Computed values

Compound; Symmetry; Theory; First-neighbor distance r(Ca–N) [Å]; First-neighbor distance r(Sr–N) [Å]; First-neighbor distance r(Sr–As) [Å]
Ca2SrAsN; P4/mmm, No. 123; r2SCAN; 2.38; 2.53; 3.37